Computed values

GaBNAs (P-6m2), +1% biaxial strain in the (0001) plane by DFT-LDA → calculated VBM–CBM gap 0.00 eV
YNi3BeB (P6/mmm) by r2SCAN meta-GGA → net magnetization 0.00 Bohr magnetons per atom
tricopper antimonide (P63/mmc) by a learned potential, Reuss's bound at 300 K, on a structure that the potential relaxed and DFT didn't → KR (300 K, MLIP) 109.6 GPa
Ga2BaGe2 (I4/mmm) by DFT (PBEsol) → Allen–Dynes logarithmic average frequency 11.7 meV, clean-limit London penetration depth 38 nm, ξ0 (clean limit) 1341 nm, twice the first moment of the Eliashberg function α²F(ω) 99 meV²